Simulation summary

1. RbGeI3 (R3c): r2SCAN+rVV10 with independent particles and HSE06's gap, where absorption reaches 1 per μm photon energy at which absorption reaches 1 per μm 1.41 eV
2. CaLa2Ir2 (Cmmm, No. 65): r2SCAN+rVV10 net magnetic moment 0.1 μB per atom
3. Rh2Ir2Be3 (I4/mmm): r²SCAN density 13.10 g/cm³, energy above competing phases 30 meV/atom, cohesive energy 5.70 eV/atom, states at Fermi level 0.68 per eV per atom
4. B2 HfCo (110) surface (Pm-3m, No. 221), 13.2 Å thick film: GGA-PBE (remark: not the ground state; doubtful) density of states within about 0.2 eV of the Fermi level 0.777 states/eV per atom, spin polarisation near the Fermi level 5.96 %, largest spin moment on one atom 0.743 μB
5. MoVSe4 (P-6m2, No. 187): LDA (VWN) largest spin moment on one atom 0.447 μB
6. SrGeAs2 (I-42d, No. 122): r2SCAN+rVV10 calculated least direct gap 0.90 eV
7. spinel tritin tetranitride (Fd-3m, No. 227): GGA-PBE calculated smallest direct gap 0.210 eV [expt.: band gap = 1.6 eV (γ, spinel, direct, approximate)]
8. Sr7Pt3 (P6_3mc, No. 186): GGA-PBEsol formation energy -0.6 eV per atom